Computed values

[r2SCAN] cubic N8Sc6W in Fm-3m: unit cell volume = 710.4 Å³, number of formula units Z = 4